First-principles data

We ran r2SCAN on MnNi3 (space group Pmmm) and found that its plasma energy is 5.84 eV, its r.m.s. Fermi speed is 4.69 ×10⁵ m/s, its product of resistivity and mean free path is 8.52 ×10⁻¹⁶ Ω m², its plasma frequency along the direction where it is lowest is 5.43 eV, its maximum plasma frequency is 6.56 eV and its resistivity scaling figure of merit ρλ for the best axis is 5.75 ×10⁻¹⁶ Ω m². When HfCrAl (space group Amm2) is calculated with r2SCAN, the plasma energy is 2.05 eV, the r.m.s. Fermi speed is 2.01 ×10⁵ m/s, the product of resistivity and mean free path is 25.3 ×10⁻¹⁶ Ω m², the plasma frequency along the direction where it is lowest is 2.02 eV, the maximum plasma frequency is 2.08 eV and the resistivity scaling figure of merit ρλ for the best axis is 23.9 ×10⁻¹⁶ Ω m². When MgNiRuGa (space group Pmmm) is calculated with r2SCAN, the plasma energy is 4.94 eV, the r.m.s. Fermi speed is 6.00 ×10⁵ m/s, the product of resistivity and mean free path is 12.5 ×10⁻¹⁶ Ω m², the plasma frequency along the direction where it is lowest is 3.91 eV, the maximum plasma frequency is 5.59 eV and the resistivity scaling figure of merit ρλ for the best axis is 10.0 ×10⁻¹⁶ Ω m². When BiScS2 (space group P2/c) is calculated with r2SCAN+rVV10, the plasma energy is 4.18 eV, the r.m.s. Fermi speed is 11.5 ×10⁵ m/s, the product of resistivity and mean free path is 32.6 ×10⁻¹⁶ Ω m², the plasma frequency along the direction where it is lowest is 0.80 eV, the maximum plasma frequency is 5.33 eV and the resistivity scaling figure of merit ρλ for the best axis is 20.3 ×10⁻¹⁶ Ω m². We ran r2SCAN on MgIr4 (space group I4/m) and found that its plasma energy is 3.25 eV, its r.m.s. Fermi speed is 3.24 ×10⁵ m/s, its product of resistivity and mean free path is 16.6 ×10⁻¹⁶ Ω m², its plasma frequency along the direction where it is lowest is 2.95 eV, its maximum plasma frequency is 3.78 eV and its resistivity scaling figure of merit ρλ for the best axis is 12.4 ×10⁻¹⁶ Ω m². We ran r2SCAN on CaScHfIr2 (space group I-4m2) and found that its plasma energy is 3.95 eV, its r.m.s. Fermi speed is 5.40 ×10⁵ m/s, its product of resistivity and mean free path is 17.5 ×10⁻¹⁶ Ω m², its plasma frequency along the direction where it is lowest is 3.18 eV, its maximum plasma frequency is 5.15 eV and its resistivity scaling figure of merit ρλ for the best axis is 10.2 ×10⁻¹⁶ Ω m². When NdPt2Ge2 (space group I4/mmm) is calculated with r2SCAN, the plasma energy is 5.18 eV, the r.m.s. Fermi speed is 6.21 ×10⁵ m/s, the product of resistivity and mean free path is 12.3 ×10⁻¹⁶ Ω m², the plasma frequency along the direction where it is lowest is 4.76 eV, the maximum plasma frequency is 5.95 eV and the resistivity scaling figure of merit ρλ for the best axis is 10.2 ×10⁻¹⁶ Ω m². When Ca3Ni2 (space group Cmmm) is calculated with r2SCAN, the plasma energy is 2.67 eV, the r.m.s. Fermi speed is 3.45 ×10⁵ m/s, the product of resistivity and mean free path is 26.4 ×10⁻¹⁶ Ω m², the plasma frequency along the direction where it is lowest is 2.15 eV, the maximum plasma frequency is 3.17 eV and the resistivity scaling figure of merit ρλ for the best axis is 21.8 ×10⁻¹⁶ Ω m². We ran r2SCAN on HoNiGa (space group Pnma) and found that its plasma energy is 3.52 eV, its r.m.s. Fermi speed is 3.85 ×10⁵ m/s, its product of resistivity and mean free path is 16.2 ×10⁻¹⁶ Ω m², its plasma frequency along the direction where it is lowest is 2.80 eV, its maximum plasma frequency is 4.07 eV and its resistivity scaling figure of merit ρλ for the best axis is 12.5 ×10⁻¹⁶ Ω m². When Sc4CoPd3 (space group P4/mmm) is calculated with r2SCAN, the plasma energy is 4.66 eV, the r.m.s. Fermi speed is 5.21 ×10⁵ m/s, the product of resistivity and mean free path is 13.0 ×10⁻¹⁶ Ω m², the plasma frequency along the direction where it is lowest is 2.25 eV, the maximum plasma frequency is 5.48 eV and the resistivity scaling figure of merit ρλ for the best axis is 9.88 ×10⁻¹⁶ Ω m². When La2Pd3Zn2 (space group C2/m) is calculated with r2SCAN, the plasma energy is 3.35 eV, the r.m.s. Fermi speed is 3.85 ×10⁵ m/s, the product of resistivity and mean free path is 18.5 ×10⁻¹⁶ Ω m², the plasma frequency along the direction where it is lowest is 2.77 eV, the maximum plasma frequency is 3.77 eV and the resistivity scaling figure of merit ρλ for the best axis is 15.4 ×10⁻¹⁶ Ω m². We ran r2SCAN on Sr3Cu2Zn4 (space group C2/m) and found that its plasma energy is 3.82 eV, its r.m.s. Fermi speed is 4.47 ×10⁵ m/s, its product of resistivity and mean free path is 17.6 ×10⁻¹⁶ Ω m², its plasma frequency along the direction where it is lowest is 2.61 eV, its maximum plasma frequency is 4.92 eV and its resistivity scaling figure of merit ρλ for the best axis is 11.6 ×10⁻¹⁶ Ω m².